Simulation summary

When BaMgO2 (P4/mmm, #123) is calculated with HSE06, the volume of the unit cell is 66.18 Å³ and the number of formula units Z is 1.